Ag2CoO2 (P-3m1, #164) | r2SCAN | largest atomic moment: 0.12 μB | magnetisation: 0.03 T | size of the spin polarisation at Fermi level: 65 % | lead of parallel spins over the best other order: 4 meV per magnetic atom
NiRhIr (Imm2, #44) | PBEsol | magnetic moment: 0.00 μB per atom
BeMgZnTe3 (P3m1, #156) | PBE | elastic constant C13: 24.96 GPa | elastic constant C33: 88.07 GPa | elastic constant C44: 16.43 GPa | Poisson's ratio (Hill average): 0.297 | longitudinal speed of sound in a polycrystal: 3.875 km/s | transverse speed of sound in a polycrystal: 2.083 km/s
Rb2Hg3Sn2F12 (C2/m, #12) | r2SCAN+rVV10 with independent particles and HSE06's gap, at long wavelengths | long-wave birefringence by independent particles: 0.386 | long-wave refractive index by independent particles: 1.80
scandium iodate (Sc(IO3)3) (R-3, #148) | r2SCAN+rVV10 | formation energy: -1.06 eV per atom
cubic strontium fluoride (Fm-3m, #225), -3.6% biaxial strain in (001), no Poisson relaxation | PBE+D3(BJ) | energy relative to the unstrained cell: 23.32 meV/atom | mean in-plane stress, positive in tension: -6.824 GPa
Ti2RuRh (Fm-3m, #225) | r2SCAN | volume: 14.5 Å³ per atom
2H-tin disulfide | PET-OMat-S+D3(BJ) (machine-learned potential) | volume: 22.6 Å³ per atom